formula, symmetry, method, result
K3VO3Se, R3c, r2SCAN meta-GGA, basal-plane hole effective mass 38 m_0; mh* along c 11 m_0
Lu3AlO6, R-3, r2SCAN meta-GGA, basal-plane hole effective mass 3.4 m_0; mh* along c 2.4 m_0
C11H15BO3, P-1, r²SCAN+rVV10, effective mass of holes in the [1−10] direction 7.5 m_0
Cs3Pb2Cl7, I4/mmm, r²SCAN+rVV10, basal-plane hole effective mass 0.25 m_0
KAlW2O8, P-3m1, r2SCAN meta-GGA, basal-plane hole effective mass 2.3 m_0; mh* along c 5.2 m_0
Co4(C2O4)(PO4)2·2H2O, P21/c, r²SCAN+U+rVV10, hole effective mass at 5° from the a axis 8.2 m_0; hole effective mass along [010] 9.1 m_0; hole effective mass at 5 degrees from the direction perpendicular to the ab plane 27 m_0
GdBiI6, C2, r²SCAN+rVV10, effective hole mass along a direction tilted 16° from the normal to the b–c plane 1.2 m_0; mh* (16° from c) 1.7 m_0; hole effective mass along [010] 2.6 m_0
C26H22N4O10Zn2, P-1, r²SCAN+rVV10, effective hole mass along a direction 5 degrees from the crystallographic b axis 4.7 m_0; hole effective mass at 11° from the a axis 23 m_0
Cs2YNpS4, P2/m, r²SCAN+rVV10, hole effective mass along [010] 1.4 m_0; hole effective mass at 7° from the a axis 8.5 m_0; hole effective mass at 7 degrees from the direction perpendicular to the ab plane 42 m_0
anticotunnite Na2S, -, r2SCAN meta-GGA, hole effective mass along [100] 0.86 m_0; mh* along c 3.2 m_0; hole effective mass along [010] 3.2 m_0
Na6Si2S7, C2/c, r2SCAN meta-GGA, hole effective mass at 21° from the a axis 4.5 m_0; hole effective mass along [010] 8.5 m_0; hole effective mass at 2° from [101] 8.7 m_0
Cu2InO4, I41/a, r2SCAN meta-GGA, basal-plane hole effective mass 4.2 m_0; mh* along c 3.2 m_0